Computed values

HSE06+SOC run on In2Te2Se (I41md) finished: Seebeck coefficient at zero doping and T = 900 K = 15 μV K⁻¹
DFT-r2SCAN run on Zr2Au3Al5 (Cmc21) finished: heat of formation = -0.59 eV atom⁻¹
DFT-r2SCAN run on Zr3AgC (Cmcm) finished: colour parameter L* = 74, CIELAB red-green coordinate a* = 6, color parameter b* = 9, C*_ab = 11
HISS run on Ge2H2Cl4 (P21/c) finished: electron band mass = 2.20 m_0